DFT results

RhGeO$_4$ [Cmmm, orthorhombic] (+1% [010] uniaxial strain) was studied in PBEsol+DMFT, where its electronic heat capacity coefficient γ equals 14.112 mJ/(mol K²).
CrNbF$_6$ [P$\bar{1}$, triclinic] was studied in r²SCAN+U, where its isochoric heat capacity (50 K) equals 41.6 J/(mol K), its isochoric heat capacity (100 K) equals 91.2 J/(mol K), its isochoric heat capacity (200 K) equals 144.0 J/(mol K), its isochoric heat capacity (298 K) equals 168.0 J/(mol K), its isochoric heat capacity (600 K) equals 190.4 J/(mol K) and its isochoric heat capacity (1000 K) equals 196.0 J/(mol K).
Within r²SCAN, LaRhBN [P4/nmm] is found to have an energy above hull of 0.0 meV/atom, a cohesive energy of 6.34 eV/atom, a states at Fermi level of 0.20 per eV per atom, an unenhanced Sommerfeld coefficient of 1.92 mJ/(mol K²) and a density of 7.87 g/cm³.
Ta$_3$Tc [P4/mmm, tetragonal] (element: Tc) was studied in r²SCAN, harmonic, where its ratio of the lowest phonon gap's upper edge to its lower (1 if there is no gap) by r2SCAN equals 1, its zero-point energy by r2SCAN equals 29.4 meV per atom, its vibrational entropy at 298 K by r2SCAN equals 134.4 J/(mol K), its mean frequency of Tc's vibrations by r2SCAN equals 201 cm⁻¹, its mean force constant of Tc by r2SCAN equals 240 N/m and its root-mean-square displacement of Tc along one axis at 0 K by r2SCAN equals 0.0304 Å.
Within r²SCAN, DyWO$_4$Cl [C2/m, monoclinic] is found to have a vibrational entropy (50 K) of 20.3 J/(mol K), a vibrational entropy (100 K) of 59.5 J/(mol K), a vibrational entropy (200 K) of 129.5 J/(mol K), a vibrational entropy (298 K) of 180.6 J/(mol K), a vibrational entropy (600 K) of 285.6 J/(mol K) and a vibrational entropy (1000 K) of 370.3 J/(mol K).
TaPt [P4/mmm, tetragonal] was studied in GGA-PBEsol, where its lowest optical phonon at the zone centre (negative if imaginary) equals 118.9 cm⁻¹, its mean linear thermal expansion coefficient at 300 K equals 7.220 10⁻⁶/K, its thermal expansion coefficient across the c axis at 300 K equals 8.230 10⁻⁶/K, its thermal expansion coefficient along the c axis at 300 K equals 5.200 10⁻⁶/K, its mean Grüneisen parameter at 300 K equals 2.318 and its heat capacity at constant pressure at 300 K equals 49.64 J/(mol K).
Within r²SCAN+U, TlFe$_3$(SO$_4$)$_2$(OH)$_6$ [R$\bar{3}$m, rhombohedral] is found to have an isochoric heat capacity (50 K) of 70 J/(mol K), an isochoric heat capacity (100 K) of 166 J/(mol K), an isochoric heat capacity (200 K) of 304 J/(mol K), an isochoric heat capacity (298 K) of 395 J/(mol K), an isochoric heat capacity (600 K) of 520 J/(mol K) and an isochoric heat capacity (1000 K) of 575 J/(mol K).
Within r²SCAN, harmonic, Sc5Ta2N8 [C2/m] is found to have a ratio of the lowest phonon gap's upper edge to its lower (1 if there is no gap) by r2SCAN of 1, a zero-point energy by r2SCAN of 71.3 meV per atom and a vibrational entropy at 298 K by r2SCAN of 246 J/(mol K).
Y$_2$NiSn$_2$ [C2/m, monoclinic] was studied in r²SCAN, where its energy above hull equals 19 meV/atom, its cohesive energy equals 4.63 eV/atom, its states at Fermi level equals 0.62 per eV per atom, its unenhanced Sommerfeld coefficient equals 7.25 mJ/(mol K²), its density equals 6.78 g/cm³ and its formation energy with spin-orbit coupling equals -0.749 eV/atom.
K4UNp3S8 [R-3m] was studied in r²SCAN+rVV10, where its energy above hull equals 0.0 meV/atom, its cohesive energy equals 4.97 eV/atom, its states at Fermi level equals 0.05 per eV per atom, its unenhanced Sommerfeld coefficient equals 1.9 mJ/(mol K²), its density equals 5.24 g/cm³ and its formation energy with spin-orbit coupling equals -1.835 eV/atom.
Mg$_2$ZrIn$_4$Sn [I4/mmm, tetragonal] was studied in r²SCAN, where its energy above hull equals 140 meV/atom, its cohesive energy equals 2.88 eV/atom, its states at Fermi level equals 0.52 per eV per atom, its unenhanced Sommerfeld coefficient equals 9.68 mJ/(mol K²), its density equals 6.46 g/cm³ and its formation energy with spin-orbit coupling equals -0.136 eV/atom.
Ru$_2$CoNi (11$\bar{2}$0) [P$\bar{6}$m2, hexagonal] (5.2 Å thick film) was studied in PBEsol+DMFT, where its electronic heat capacity coefficient γ equals 41.56 mJ/(mol K²).